| Formula | Space group | Method | Formation enthalpy [eV per atom] |
|---|---|---|---|
| Ga6N2P2BiSb | P1 | DFT-r2SCAN | -0.2 |
| TlMgBr2Cl | P4/mmm | r2SCAN+rVV10 | -1.5 |